Calculated properties

| Compound | Space group | System | Method | Remark | Result |
|---|---|---|---|---|---|
| trigonal ZnGaNOF6 | P3 | - | HSE06+D3 | - | total magnetic moment per atom 0.0 μ_B/atom |
| cubic SnPtGe | F-43m | V_Sn[0] center, 24-atom simulation cell | GGA-PBEsol | - | average DOS within approximately ±0.4 eV of the Fermi level 0.365 states/eV per atom |
| hexagonal AgCuGa2O4 | P-6m2 | - | r²SCAN | - | mean atomic volume 11 Å^3/atom |
| orthorhombic Sr2ThS4 | Pbam | - | r2SCAN+rVV10 | - | theoretical bandgap energy 2.9 eV |
| CsRhSe2 | P-3m1 | - | r²SCAN | - | orientationally averaged effective hole mass (harmonic average) 1.236 m0 |
| rhombohedral Fe4Ru8GaSi3 | R-3m | - | r²SCAN | - | minimum Fe–Ru interatomic distance 2.49 angstrom; minimum Ru–Si interatomic distance 2.50 angstrom; minimum Ru–Ga interatomic distance 2.57 angstrom |
| monoclinic NiMnO2F2(110) surface | P2/c | top layer F, then O | r2SCAN+U | - | surface energy 0.9 J m-2 |
| hexagonal Ti6CuSn2 | P-62m | - | r²SCAN | - | D_calc 6.08 g/cc |
| CaScIn2 | P4/mmm | - | r²SCAN | - | R at λ = 450 nm 57 %; R at λ = 550 nm 60 %; R at λ = 633 nm 56 %; R at λ = 650 nm 56 % |
| rhombohedral Ca2NbBiO6 | R3 | - | GGA-PBEsol | - | electron effective mass 1.73 m0 |
| rhombohedral Ag2CuAl2(11-20) surface | R3m | slab thickness = 8.6 Å | WC | - | average DOS within approximately ±0.2 eV of the Fermi level 0.344 states/eV per atom |
| a-La18.18Hf18.18O63.64 (at.%) | - | Ta_Hf center, mean value for the sites sampled | HSE | this method failed its lab check; a learned potential made the glass | transition level ε(+/0) measured from the VBM 4.42 eV; donor ionization energy (+/0) 0.91 eV; acceptor ionization energy (0/−) 4.41 eV; transition level ε(0/−) measured down from the CBM 0.92 eV; transition level ε(+/−) measured from the VBM 4.41 eV; transition level ε(+/−) measured down from the CBM 0.92 eV |